LaCuMo₂O₈ (C2, #5) by r2SCAN -> magnetic moment 0.00 μB per formula unit
Sr₃PbHf₄Ge₄O₂₀ (P1̄, #2) by r2SCAN -> total spin moment 0.00 μB per formula unit
LaVSe₄ (P6̄m2, #187) by optB88-vdW (remark: another spin order may be lower) -> total spin moment 2.00 μB per formula unit
SrHg3Ti4O12 (R3) by r2SCANh -> magnetic moment 0.00 μB per formula unit
Ag₂SnF₆ (P3̄1m, #162) by r2SCAN+rVV10 -> net magnetic moment 0.00 μB/formula unit
rock-salt HgO by r2SCAN+rVV10 -> magnetic moment 0.00 μB/formula unit
Sc₅Ga₃ (P6₃/mcm, #193) by BEEF-vdW -> magnetic moment 0.00 μB/formula unit
ZnAl₂O₄ spinel (Fd3̄m, #227) by r2SCAN -> magnetic moment 0.00 μB per formula unit
Y₄Rh₃Pt₉ (R3̄m, #166) by r2SCAN -> net moment 0.00 μB/formula unit
C₅H₃N₂S₂ (P2₁, #4) by r2SCAN+rVV10 -> net magnetic moment 0.00 μB/formula unit
BaMgAsF (P63mc) by r2SCAN+rVV10 -> total magnetic moment per formula unit 0.00 μB
PbVO3 (P21/m) by r2SCAN+U (remark: the magnetic order is undecided) -> net magnetic moment 1.0 μB per formula unit